DFT results

Crystal  Space group  Case  Functional  Result
Na2LiNb2O6  No. 148  -  r2SCAN meta-GGA  crystal density 4.25 g cm⁻³; cohesive energy E_c 5.60 eV per atom
Al2PSb  No. 115  +2.4% [110] uniaxial strain  PBEsol+D3(BJ)  E_strain 2.853 meV/atom; applied uniaxial stress (σ > 0 for tension) 1.685 GPa
Tl2Cd3(CN2)4  No. 164  -  r²SCAN+rVV10  E_f 0.00 eV per atom
Tl3In3TeS2  No. 157  -  r²SCAN+rVV10  energy relative to competing phases 45 meV/atom